| compound | space group | theory | cell volume (40 atoms) [Å³] |
|---|---|---|---|
| AgLuRb2Cl6 | Fm-3m | r2SCAN | 1170 |